Simulation summary

| Compound | Space group | Theory | Formation enthalpy [eV/atom] |
|---|---|---|---|
| In12PdSc4 | Im-3m | r2SCAN | -0.37 |
| Ba2NBr | R-3m | r²SCAN+rVV10 | -1.50 |
| MgLa2O4 | Cmce | r2SCAN | -3.52 |
| GaAg2BTe3Se | P1 | PBEsol+D3 | -0.03 |